Computed values

KPtTl3 (Pm-3m, No. 221) by DFT-PBE => D_calc 8.48 g/cm³, energy relative to competing phases 54 meV per atom, cohesion energy 2.53 eV/atom, total density of states (TDOS) at EF 0.67 per eV per atom
RbBiTi2O6 (R3) by DFT-PBEsol => D_calc 6.41 g/cm³
PaRh2In (I4/mmm, No. 139) by DFT-r2SCAN => D_calc 12.19 g/cm³, cohesion energy 5.58 eV/atom, total density of states (TDOS) at EF 0.817 per eV per atom
ZrNbN3 (R3c, No. 161) by DFT-r2SCAN => D_calc 6.14 g/cm³, cohesion energy 6.67 eV/atom